La₄AuGeO [No. 63] by r2SCAN => ε″ (interband, 0.5 eV) 49, ε″ (interband, 0.75 eV) 37, ε″ (interband, 1 eV) 25, ε″ (interband, 1.25 eV) 25, ε″ (interband, 1.5 eV) 23, ε″ (interband, 2 eV) 12
ZrTi3Ni12 [P4/mmm] by r2SCAN => ε″ (interband, 3 eV) 25, ε″ (interband, 5 eV) 6.8
SrMn₂O₆ [No. 162] by r²SCAN+U => ε″ (interband, 3 eV) 1.5, ε″ (interband, 5 eV) 8.1
Pd₆AlBi [No. 123] by r2SCAN => ε″ (interband, 0.5 eV) 42, ε″ (interband, 0.75 eV) 42, ε″ (interband, 1 eV) 43, ε″ (interband, 1.25 eV) 51, ε″ (interband, 1.5 eV) 42, ε″ (interband, 2 eV) 38